DFT results

## a-Ge-Sb-Se-Te (30 at.% Sb, 19 at.% Se and 19 at.% Te, balance Ge)
r²SCAN with HSE06's shift results
remark: a learned potential made the glass
optical constant n at 1550 nm: 4.751

## amorphous As40Te45Se15
r²SCAN with HSE06's shift results
remark: a learned potential made the glass
optical constant n at 1550 nm: 4.000

## a-S-As (41 at.% As, balance S)
r²SCAN with HSE06's shift results
remark: a learned potential made the glass
optical constant n at 1550 nm: 2.474

## a-As-Se-Ge (36 at.% Se and 20 at.% Ge, balance As)
r²SCAN with HSE06's shift results
remark: a learned potential made the glass
optical constant n at 1550 nm: 3.236

## a-Se-Ge-Ga (19 at.% Ge and 11 at.% Ga, balance Se)
r²SCAN with HSE06's shift results
remark: a learned potential made the glass
optical constant n at 1550 nm: 2.528

## amorphous Ge49As11Se31Te9
r²SCAN with HSE06's shift results
remark: a learned potential made the glass
optical constant n at 1550 nm: 4.058

## a-Sb-Se-Te-As (19 at.% Se, 17 at.% Te and 9 at.% As, balance Sb)
r²SCAN with HSE06's shift results
remark: a learned potential made the glass
optical constant n at 1550 nm: 5.364